{"compound": "BaAg2SnS3Se", "space_group": "P1", "method": "MACE-MPA-0 (machine-learned potential)", "volume of the unit cell (Z = 1) [Å³]": 213.7}
{"compound": "β-cobalt monoaluminide", "method": "r²SCAN", "volume of the conventional unit cell [Å³]": 22.50, "number of atoms in the cell": 2}